DFT results

According to PET-MAD-S 1.6 (machine-learned potential), an indium substitutional on gallium (site 1 of 2) in orthorhombic Ga2AlAs3 (space group C222_1, No. 20) (1 out of 8) has a substitution energy of 0.27 eV.
According to DFT-HSE06, a germanium substitutional on aluminum in cubic AgAl (space group Fd-3m, No. 227) (1 out of 16) (remark: doubtful) has a substitution energy of 0.41 eV.
According to r2SCAN+rVV10, I substituting for Se (site 3 of 5) in Ge8SSe7 (space group Pm) (1 in 14) has a substitution energy of 1.05 eV.
At the PET-OMat-S (machine-learned potential) level, Bi substituting for Nb in ferroelectric LiNbO3 (space group R3c) (1 in 8) shows a substitution energy of 6.57 eV.
At the DFT-HSE06 level, an arsenic substitutional on oxygen (site 1 of 5) in orthorhombic Ba2TiSnO6 (space group Pmm2, No. 25) (1 out of 24) shows a substitution energy of 8.06 eV.
At the optB86b-vdW level, Pb substituting for Mg in MgWPt2 (space group P4/mmm) (1 in 8) (remark: doubtful: it includes the strain energy of another functional's geometry) shows a substitution energy of 2.04 eV.
At the DFT-HSE06 level, a bismuth substitutional on cadmium (next to 2 S and 2 Se) in tetragonal Cd4S3Se (space group P-4m2, No. 115) (1 out of 16) shows a substitution energy of 2.79 eV.
At the DFT-PBEsol level, Al substituting for Ti in δ′-Ti2N (space group I41/amd) (1 in 20) shows a substitution energy of 1.62 eV.
At the DFT-HSE06 level, a tin substitutional on antimony (8-fold site) in triclinic NaInSb (space group P1, No. 1) (1 out of 12) shows a substitution energy of 0.91 eV.
At the r2SCAN+D3(BJ) level, a bismuth substitutional on tellurium (6-fold site) in rhombohedral Te4O9 (space group R-3, No. 148) (1 out of 8) shows a substitution energy of 2.50 eV.
At the SCAN+rVV10 level, a niobium substitutional on silicon in B20 nickel monosilicide (space group P2_13, No. 198) (1 out of 16) (remark: doubtful: it includes the strain energy of another functional's geometry) shows a substitution energy of 0.25 eV.
At the optB88-vdW level, a tin substitutional on phosphorus (site 4 of 4) in triclinic RuSi4P4 (space group P1, No. 1) (1 out of 24) (remark: doubtful: it includes the strain energy of another functional's geometry) shows a substitution energy of 2.84 eV.
At the HSE06+D3(BJ) level, an antimony substitutional on platinum (site 1 of 2) in trigonal TiPt3Te8 (space group P-3m1, No. 164) (1 out of 12) shows a substitution energy of 1.86 eV.
At the r2SCAN+D3(BJ) level, a gallium substitutional on magnesium in geikielite (magnesium titanium trioxide) (space group R-3, No. 148) (1 out of 8) (remark: doubtful: it includes the strain energy of another functional's geometry) shows a substitution energy of 3.59 eV.
At the DFT (LDA) level, As substituting for Se in tetradymite-type Sb2SeTe2 (space group R-3m) (1 in 13) (remark: doubtful: it includes the strain energy of another functional's geometry) shows a substitution energy of 0.92 eV.
At the DFT-r2SCAN level, a phosphorus substitutional on sulfur (site 3 of 4) in monoclinic Hg2Zn3S4Se (space group Cm, No. 8) (1 out of 20) shows a substitution energy of 1.97 eV.
At the DFT-PBEsol level, a gallium substitutional on aluminum in rhombohedral La2PtAl (space group R3m, No. 160) (1 out of 8) shows a substitution energy of -0.22 eV.
According to r2SCAN+D3(BJ)+SOC, a bromine substitutional on iodine in a sheet of La2GeI2 (1 out of 14) has a substitution energy of -0.55 eV.
According to MS1, Si substituting for C (next to 6 Hf) in Hf2Nb2WC5 (space group R3m) (1 in 20) (remark: doubtful: it includes the strain energy of another functional's geometry) has a substitution energy of 4.03 eV.
At the r2SCAN+D3(BJ)-ATM level, Sb substituting for S (site 1 of 7) in Mo2V2S7Se (space group P1) (1 in 14) shows a substitution energy of 2.29 eV.
According to DFT-r2SCAN, Zn substituting for Ga (site 1 of 7) in Ga7P2Sb5 (space group Cm) (1 in 21) has a substitution energy of 0.52 eV.
According to DFT-PBEsol, a sulfur substitutional on tellurium in tetragonal Rb4HfTe4 (space group I-42m, No. 121) (1 out of 16) has a substitution energy of -0.78 eV.
According to DFT-PBEsol, a silicon substitutional on arsenic in tetragonal ZrPt5As (space group P4/mmm, No. 123) (1 out of 4) has a substitution energy of -1.68 eV.
At the r2SCAN+rVV10 level, a niobium substitutional on titanium in NiAs-type titanium(II) selenide (1 out of 18) shows a substitution energy of 1.00 eV.
According to PET-OMat-S (machine-learned potential), a nickel substitutional on cobalt in tetragonal Mn2CoAl (space group P4mm, No. 99) (1 out of 8) has a substitution energy of -0.10 eV.
According to MS1, a silicon substitutional on aluminum in cubic MgZrRhAl (space group F-43m, No. 216) (1 out of 8) (remark: doubtful: it includes the strain energy of another functional's geometry) has a substitution energy of 0.99 eV.
At the DFT-HSE06 level, a tantalum substitutional on yttrium in hexagonal CaYPd4Al2 (space group P-6m2, No. 187) (1 out of 4) shows a substitution energy of 2.62 eV.
At the DFT-PBEsol level, a tantalum substitutional on calcium (18-fold site) in triclinic Ca3Pt4Zn7 (space group P-1, No. 2) (1 out of 6) shows a substitution energy of 2.21 eV.
At the DFT-HSE06 level, a nickel substitutional on iron in orthorhombic CoCrFeO4 (space group Imma, No. 74) (1 out of 4) (remark: not the ground state; doubtful: it includes the strain energy of another functional's geometry) shows a substitution energy of 3.02 eV.
According to DFT-PBEsol, a chromium substitutional on palladium (site 2 of 2) in alpha-NbPd3 (1 out of 27) has a substitution energy of 1.54 eV.
According to optPBE-vdW, Sb substituting for Se (site 2 of 10) in a sheet of Hf3ZrTiSe10 (1 in 20) (remark: doubtful: it includes the strain energy of another functional's geometry) has a substitution energy of 2.32 eV.
At the DFT-r2SCAN level, an iron substitutional on cobalt (9-fold site) in tetragonal Co5Sn7 (space group I4mm, No. 107) (1 out of 15) shows a substitution energy of 0.84 eV.